Computed values

lanthanum yttrium phosphide LaY$_2$P$_3$ in Immm; DFT (r2SCAN); unit cell volume: 295.4 Å³; number of formula units Z: 2
CuMn$_2$Ti$_3$(PO$_4$)$_6$ in P1; hybrid DFT (HSE06); unit-cell volume: 442.8 Å³; number of formula units Z: 1
strontium calcium zirconium oxide Sr$_2$CaZr$_3$O$_9$ in Cmmm; SevenNet-0 (machine-learned potential); unit cell volume: 440.1 Å³; number of formula units Z: 2
bismuth hafnium nitride BiHf$_5$N$_4$ in C2/m; PET-OMat-S (machine-learned potential); cell volume V (20 atoms): 322.6 Å³; volume per atom: 16.13 Å³